Calculated properties

We ran PBEsol+DMFT on LuCo (space group Cmcm) and found that its γ is 4.506 mJ/(mol K²).
We ran r²SCAN+rVV10 on amorphous Al$_{30.8}$Si$_{5.4}$Zr$_{2.3}$O$_{61.5}$ (remark: a learned potential made the glass) and found that its S$_{vib}$ at T = 300 K is 1.61 k_B per atom and its zero-point energy (ZPE) is 91.9 meV per atom.
We ran r²SCAN+rVV10 on Ga$_3$Se$_4$ (space group P-43m) and found that its energy above the hull (EAH) is 141 meV per atom, its E$_{coh}$ is 3.39 eV atom⁻¹, its electronic density of states at the Fermi level N(E$_F$) is 0.36 per eV per atom, its unrenormalized Sommerfeld coefficient γ$_0$ is 5.95 mJ/(mol K²) and its theoretical density is 4.93 g/cm3.
We ran r2SCAN on Ba2LaRuO6 (space group C2/m) and found that its C$_v$(50 K) is 58 J/(mol K), its C$_v$(100 K) is 116 J/(mol K), its C$_v$(200 K) is 180 J/(mol K), its C$_v$(298 K) is 210 J/(mol K), its C$_v$(600 K) is 238 J/(mol K) and its C$_v$(1000 K) is 245 J/(mol K).